r2SCAN+rVV10 predicts that Ba6PoSe5 (C2/m) has a ΔE_hull of 19 meV/atom, an atomisation energy per atom of 4.73 eV per atom, a crystal density of 5.25 g cm⁻³ and a ΔE_f with SOC of -2.272 eV per atom.
r2SCAN+rVV10 predicts that Rb2AgVS4 (Fddd) has a ΔE_hull of 0.0 meV/atom, an atomisation energy per atom of 3.88 eV per atom and a crystal density of 3.46 g cm⁻³.
r²SCAN gives La6FeSn2S14 (P3) a ΔE_hull of 1 meV/atom, an atomisation energy per atom of 5.15 eV per atom, a crystal density of 4.67 g cm⁻³ and a ΔE_f with SOC of -1.834 eV per atom. In experiments on La3Fe0.5SnS7 (alloy, hexagonal, P63), the density is 4.752 g/cm³ (calculated from lattice parameters).
r2SCAN+U gives NaV3(SO4)2(OH)6 (R-3m) a ΔE_hull of 0.0 meV/atom and a crystal density of 3.03 g cm⁻³.
r²SCAN gives LiGeS2 (P-1) a ΔE_hull of 31 meV/atom, an atomisation energy per atom of 3.66 eV per atom and a crystal density of 2.82 g cm⁻³.
r2SCAN+rVV10 gives Ag2InSbS4 (Pmn21) a ΔE_hull of 71 meV/atom, an atomisation energy per atom of 3.35 eV per atom, a crystal density of 5.05 g cm⁻³ and a ΔE_f with SOC of -0.332 eV per atom.
r2SCAN+rVV10 gives zirconium tungstomolybdate (P3m1) a ΔE_hull of 58 meV/atom, an atomisation energy per atom of 6.52 eV per atom, a crystal density of 4.96 g cm⁻³ and a ΔE_f with SOC of -2.586 eV per atom.
r2SCAN+rVV10 predicts that C8H12BGaIN4S2 (C2/m) has a ΔE_hull of 263 meV/atom, an atomisation energy per atom of 4.50 eV per atom, a crystal density of 2.15 g cm⁻³ and a ΔE_f with SOC of -0.156 eV per atom.